formula & symmetry & method & result \\
\hline
NaPuO5As & No. 15 & r²SCAN+U & volume of the unit cell 489.0 Å³; number of formula units Z 4 \\
lutetium indium boride (Lu3InB) & No. 221 & r²SCAN & volume of the unit cell (Z = 1) 116.8 Å³ \\
fcc iridium & No. 225 & GGA-PBEsol & volume of the conventional unit cell (4 atoms) 56.23 Å³ \\
Hg2CdSeO6 & No. 2 & r²SCAN+rVV10 & volume of the unit cell 303.6 Å³; number of formula units Z 2; volume per atom 15.18 Å³ \\